{"compound": "tetragonal La3CuZn2", "space_group": "P4/mmm, tetragonal", "method": "DFT-r2SCAN", "V/N [Å3/atom]": 25.7}
{"compound": "rhombohedral Y2Mn2Zn15", "space_group": "R-3m, rhombohedral", "method": "DFT-r2SCAN", "V/N [Å3/atom]": 15.6}
{"compound": "HfNi4Ga", "space_group": "Cmmm", "method": "DFT-r2SCAN", "V/N [Å3/atom]": 12.9}
{"compound": "triclinic NiSc2SbO6", "space_group": "P-1, triclinic", "method": "r2SCAN+U+rVV10", "V/N [Å3/atom]": 12.3}